Simulation summary

Crystal, Space group, Method, avg. NN distance at the Mg site (4 neighbors) [Å]
Mg6SSe4Te, "Cm, monoclinic", r2SCAN, 2.594